Compound, Space group, Functional, Magnetic moment [μB/formula unit]
K3MnAs2, Ibam, DFT-PBE, 4.00
RhPd4Pt3, R-3m, DFT-PBE, 0.00